crystal  method  remark  result
film of Fd3̄m Si(100) on R3̄m CuRhO₂(011̄2)  r²SCAN+rVV10 with HSE06 band edges  -  valence band offset of Si with respect to CuRhO₂ 0.616 eV; conduction band offset of Si with respect to CuRhO₂ -0.559 eV
film of I4̄2d MgGeAs₂(001) on F4̄3m InAs(100)  r²SCAN+rVV10  not checked against measurements  valence band offset of MgGeAs₂ with respect to InAs -0.18 eV; conduction band offset of MgGeAs₂ with respect to InAs 1.01 eV
film of Pm3̄m SrTiO₃(110) on R3̄c AlF₃(101̄4)  r²SCAN+rVV10 with HSE06 band edges  -  valence band offset of SrTiO₃ with respect to AlF₃ 3.36 eV; conduction band offset of SrTiO₃ with respect to AlF₃ -4.05 eV
film of P2₁/m PbTi₃O₇(100) on F4̄3m GaSb(110)  r²SCAN+rVV10 with HSE06 band edges  -  valence band offset of PbTi₃O₇ with respect to GaSb -2.26 eV; conduction band offset of PbTi₃O₇ with respect to GaSb 0.41 eV
C2/c Bi2Se3O10(110) on P-4m2 Ga2AsP(100) [zincblende (110)]  r²SCAN+rVV10 with HSE06 band edges  -  valence band offset of Bi₂Se₃O₁₀ with respect to Ga₂AsP -2.72 eV
film of F4̄3m ZnTe(100) on I4̄2d ZnSnSb₂(100), coincidence cell 3  r²SCAN+rVV10  not checked against measurements  valence band offset of ZnTe with respect to ZnSnSb₂ -0.43 eV; conduction band offset of ZnTe with respect to ZnSnSb₂ 1.09 eV
film of P4̄m2 CdZnTe₂(001) [zincblende (100)] on P4̄m2 HgCdTe₂(001) [zincblende (100)], coincidence cell 2  r²SCAN+rVV10 with dielectric-dependent hybrid r²SCAN band edges  not checked against measurements  valence band offset of CdZnTe₂ with respect to HgCdTe₂ -0.20 eV; conduction band offset of CdZnTe₂ with respect to HgCdTe₂ 1.11 eV
film of P3̄m1 SnS₂(0001) on P6₃/m Si₃N₄(0001)  r²SCAN+rVV10 with HSE06 band edges  -  valence band offset of SnS₂ with respect to Si₃N₄ -1.28 eV; conduction band offset of SnS₂ with respect to Si₃N₄ -4.79 eV
film of Pca2₁ ZrO₂(100) on Fm3̄m KI(100)  r²SCAN+rVV10 with HSE06 band edges  -  valence band offset of ZrO₂ with respect to KI -1.52 eV; conduction band offset of ZrO₂ with respect to KI -0.726 eV
film of Pnna BiTaO₄(010) on P6₃/mmc MoSe₂(0001)  r²SCAN+rVV10 with HSE06 band edges  -  valence band offset of BiTaO₄ with respect to MoSe₂ -0.618 eV; conduction band offset of BiTaO₄ with respect to MoSe₂ 2.19 eV
film of R3̄ ZnSnF₆(011̄2) on I4̄2m Cu₂CdSnTe₄(101)  r²SCAN+rVV10 with HSE06 band edges  -  valence band offset of ZnSnF₆ with respect to Cu₂CdSnTe₄ -5.23 eV; conduction band offset of ZnSnF₆ with respect to Cu₂CdSnTe₄ 0.59 eV
film of Fm3̄m BaO(100) on Cmc2₁ Rb₂S₃(010)  r²SCAN+rVV10 with HSE06 band edges  -  valence band offset of BaO with respect to Rb₂S₃ 0.0942 eV; conduction band offset of BaO with respect to Rb₂S₃ 0.926 eV